Simulation summary

LaScIrO6 (space group P-31c, no. 163) / r2SCAN + SOC / magnetic anisotropy constant 2.30 MJ/m³ / magnetic anisotropy energy 1.8 meV per magnetic atom
forsterite (magnesium orthosilicate) (space group Pnma, no. 62), substitutional Li on the Mg site, site 4a at 0 0 0, in the growth that favours it most / r2SCAN with HSE06 band edges (remark: further charges may be stable) / formation energy with Fermi level at valence band top (charge 0) 1.41 eV / formation energy with Fermi level at valence band top (charge -1) 3.28 eV
Cu2F3 (space group P-1, no. 2) / r2SCAN+U / other spins edge below the valence band top 0.15 eV / other spins edge above the conduction band bottom 0.79 eV
Sc3PtC (space group Pm-3m) / r²SCAN / formation energy -0.81 eV/atom
Mg3PdO2(BO3)2 (space group C2/m, no. 12), at 300 K / r²SCAN / lattice thermal conductivity (a) 13 W/(m K) / lattice thermal conductivity (b) 38 W/(m K) / lattice thermal conductivity (c) 24 W/(m K)
Ca2AuMg (space group P4/mmm, no. 123) / GGA-PBEsol / resistivity times mean free path, ρλ (mean over directions) 11.12 10⁻¹⁶ Ω m² / resistivity times mean free path, ρλ (in the basal plane) 11.23 10⁻¹⁶ Ω m² / resistivity times mean free path, ρλ (along c) 10.93 10⁻¹⁶ Ω m² / Poisson's ratio (Hill average) 0.296 / longitudinal speed of sound in a polycrystal 3.568 km/s / transverse speed of sound in a polycrystal 1.919 km/s
NaLaSn2Se4 (space group P2/m) / r2SCAN + SOC / valence spin splitting 0.00 meV / valence spin splitting coefficient α 0.00 eV Å / conduction spin splitting 0.00 meV / conduction spin splitting coefficient α 0.00 eV Å
rubidium lithium molybdate (space group Cc, no. 9) / r²SCAN / elastic constant (C44) 15.0 GPa / elastic constant (C55) 16.3 GPa / elastic constant (C66) 12.3 GPa / elastic constant (C15) -4.4 GPa / elastic constant (C25) -1.0 GPa / elastic constant (C35) -4.8 GPa
LiZrIrSi (space group F-43m, no. 216) / r²SCAN / hole mass (harmonic mean over directions) 0.652 m_e
Hf4C3(11-20) slab (space group R-3m, no. 166), 8.2 Å film / r2SCAN+SOC / density of states within about 0.2 eV of the Fermi level 0.418 states/eV per atom
UMnB4 (space group Pbam, no. 55) / r²SCAN / nearest neighbours (B–B) 1.69 Å / nearest neighbours (Mn–B) 2.24 Å / nearest neighbours (U–B) 2.60 Å
Pd2Te2SeS (space group Pm) / DFT-LDA / volume 20.4 Å³/atom
BaAg(101) slab (space group Pnma, no. 62) / r2SCAN+rVV10 / work function 2.29 eV
Mg3Cu2Ga (space group Fd-3m) / r²SCAN / interband ε2 (0.5 eV) 95 / interband ε2 (0.75 eV) 118 / interband ε2 (1 eV) 70 / interband ε2 (1.25 eV) 61 / interband ε2 (1.5 eV) 55 / interband ε2 (2 eV) 26
Zn2Ge2As3P (space group C2, no. 5) / r²SCAN (remark: signs depend on the cell's orientation) / Pockels coefficient (r61) 2.85 pm/V / Pockels coefficient (r12) 2.77 pm/V / Pockels coefficient (r43) -2.57 pm/V / Pockels coefficient (r32) -2.53 pm/V / Pockels coefficient (r41) -2.38 pm/V / Pockels coefficient (r63) -2.25 pm/V
Zr9Cu2P4 (space group P4/mbm, no. 127) / r²SCAN / field gradient Vzz (Cu) 1.73 ×10²¹ V/m² / field gradient's asymmetry (Cu) 0.96 / quadrupole coupling size (Cu) 9.22 MHz / highest NQR line (Cu) 5.27 MHz / field gradient Vzz (P) -1.07 ×10²¹ V/m² / field gradient's asymmetry (P) 0.94
Hf3Zr3GaSb2 (space group P-62m), (10-10) surface, 13.0 Å film / r²SCAN / density of states within about 0.2 eV of the Fermi level 0.938 states/eV per atom
KBa3TaO6 (space group R-3c, no. 167) / r²SCAN / mean Bader charge (K) 0.79 e / mean Bader charge (Ba) 1.55 e / mean Bader charge (Ta) 2.91 e / mean Bader charge (O) -1.39 e
CoGaV3Se8 (space group R3m, no. 160) / r2SCAN and PBEsol+U / static dielectric constant 19.4
ScAsS3 (space group Pnma, no. 62), S self-interstitial / HSE / transition level above valence band (+2/0) 0.77 eV / transition level below conduction band (+2/0) 0.82 eV
amorphous Ge26Ga11Te63 / r2SCAN with HSE06's shift (remark: a learned potential made the glass) / refractive index at 1550 nm 4.173
β-K2SO4-type barium orthosilicate, substitutional Ni on the Si site / r2SCAN with HSE06 band edges / transition level above valence band (-1/-2) 3.91 eV / transition level below conduction band (-1/-2) 2.51 eV / transition level above valence band (-2/-3) 5.32 eV / transition level below conduction band (-2/-3) 1.10 eV / transition level above valence band (-3/-4) 6.23 eV
Hf2NbGe2 (space group P4/mbm, no. 127) / r²SCAN / volume 18.0 Å³/atom
Sr5Ga3 (space group I4/mcm, no. 140) / r²SCAN / plasma frequency 1.69 eV / rms Fermi velocity 2.54 ×10⁵ m/s / resistivity times mean free path 47.6 ×10⁻¹⁶ Ω m² / lowest plasma frequency 1.39 eV / highest plasma frequency 1.82 eV / resistivity times mean free path along best axis 42.8 ×10⁻¹⁶ Ω m²